Calculated properties

YCI (C2/m), sheet, 1 layer | PBE+D3(BJ) | cleavage energy 0.28 J/m2
Sb2Te3 (R-3m, rhombohedral), 2D sheet, 1 ML | optB88-vdW | cleavage energy 0.40 J/m2
α-TiNI (Pmmn, orthorhombic), 2D sheet, 3 layers thick | PBE+D3(BJ) | cleavage energy 0.33 J/m2
WSTe (R3m), sheet, 4 layers | MACE-MPA-0+D3(BJ) (machine-learned potential) | cleavage energy 0.71 J/m2
α-Bi2Se3, 2D sheet, 2 layers thick | r2SCAN+D3(BJ) | cleavage energy 0.32 J/m2
NbSnS4 (P2/m, monoclinic), 2D sheet, 2 layers thick | r2SCAN+D3(BJ)-ATM | cleavage energy 0.28 J/m2
WSSe (R3m, rhombohedral), 2D sheet, 1 ML | PBE+D3(BJ) | cleavage energy 0.59 J/m2
YCl (R-3m, rhombohedral), 2D sheet, 2 layers thick | rev-vdW-DF2 | cleavage energy 0.23 J/m2
FeCl2 (R-3m, rhombohedral), 2D sheet, 1 ML | rev-vdW-DF2 | cleavage energy 0.24 J/m2
beta-InSe (P63/mmc), sheet, 2 layers | PBE+D3(BJ) | cleavage energy 0.30 J/m2
NbMoSe4 (Cm), sheet, 2 layers | r2SCAN+D3(BJ) | cleavage energy 0.50 J/m2
HfPtS4 (C2/m, monoclinic), 2D sheet, 2 layers thick | PET-OMat-S+D3(BJ) (machine-learned potential) | cleavage energy 0.42 J/m2
In3TeSeS (Cm, monoclinic), 2D sheet, 2 layers thick | PBE+D3(BJ) | cleavage energy 0.29 J/m2
Cd2I3Cl (R-3m), sheet, 3 layers | r2SCAN+D3(BJ) | cleavage energy 0.18 J/m2
Tl2O (R-3m, rhombohedral), 2D sheet, 1 ML | PBE+D3(BJ) | cleavage energy 0.39 J/m2
3R-NbS2 (R3m), sheet, 1 layer | PBE+D3(BJ) | cleavage energy 0.55 J/m2